Calculated properties

When the (110) surface of ZrPtSn (space group F-43m) (ending in ZrPtSn over ZrPtSn) is calculated with r2SCAN, the γ_surf is 1.92 J/m2.
When the (110) facet of Ba2IrPtZn6 (space group Fm-3m, no. 225) (4 Zn termination above Ba2IrPtZn2) is calculated with r2SCAN, the work function φ is 3.68 eV.
We ran r2SCAN on Nb2Si2O8(SO4) (space group Cc, no. 9) and found that its distance between the nearest sulfur and oxygen atoms is 1.45 Å, its distance between the nearest silicon and oxygen atoms is 1.61 Å and its distance between the nearest niobium and oxygen atoms is 1.86 Å.
We ran r2SCAN+rVV10 on AuMo6Se6 (space group C2/m, no. 12) and found that its L* (CIELAB colour) is 71, its color coordinate a* is 0.00, its b* (CIELAB color) is -2 and its CIELAB chroma C* is 3.
We ran r2SCAN on CaSc(BO3)2 (space group R-3, no. 148) and found that its elastic stiffness constant C15 is -7.4 GPa.
We ran r2SCAN+rVV10 shifted to the HSE06 gap on Ag4TiSe4 (space group I-42m, no. 121) and found that its refractive index in the long-wavelength limit is 2.76, its high-frequency dielectric constant is 7.59, its n(589 nm) is 3.20, its long-wavelength refractive-index anisotropy is 0.044, its birefringence at 589 nm is 0.012 and its E_onset (direct absorption, α = 1/μm) is 2.43 eV.
When Ta2W5 (space group R-3m, no. 166) is calculated with HSE06, the theoretical energy band gap is 0.00 eV.
When Li2TlYBr6 (space group R3, no. 146) is calculated with r2SCAN+rVV10 shifted to the HSE06 gap, the refractive index in the long-wavelength limit is 1.93, the high-frequency dielectric constant is 3.72, the n(589 nm) is 1.98, the long-wavelength refractive-index anisotropy is 0.026, the birefringence at 589 nm is 0.028 and the Abbe value is 24.
When BaMgZn (space group P2_1/c, no. 14) is calculated with r2SCAN, the real relative permittivity (n² − k²) at 633 nm is -9.2 and the optical dielectric constant (imaginary part, 633 nm) is 12.
We ran r2SCAN+rVV10 on KPbGaTe3 (space group Cmcm, no. 63) and found that its volume per atom is 34.6 A^3/atom.
We ran r2SCAN on the (213) facet of CaLa2Te4 (space group I-42d, no. 122) and found that its γ_surf is 0.50 J/m2.
We ran PBEsol on MgNi3B (space group Pm-3m, no. 221) and found that its formation energy per atom is -0.27 eV atom⁻¹.